First-principles data

Crystal; Space group; Functional; Onset of opposite-spin states below the top of the valence band [eV]; E_CBM(opposite spin) − E_CBM [eV]
orthorhombic Cu2 Ni1 O6 Te1; I2₁2₁2₁; r2SCAN+U; 0.10; 0.08
K2IrH2F8; P21/c; r2SCAN; 0.26; 2.26
trigonal O6 Rh1 Sr1 Te1; P312; r2SCAN; 0.23; 1.98
triclinic Fe2 O24 P6 Sb1 Ti3; P1; r2SCAN+U; 0.81; 0.01
rhombohedral Am1 La3 O14 Zr4; R-3m; r2SCAN; 1.89; 1.63
trigonal Nb1 Np1 O6 Tl1; P-31c; r2SCAN+U; 0.09; 0.29
monoclinic Br3 F2 Pu2; C2/m; r2SCAN+U; 3.35; 1.63
monoclinic Co1 F6 Rh1; C2; r2SCAN+U; 0.25; 2.10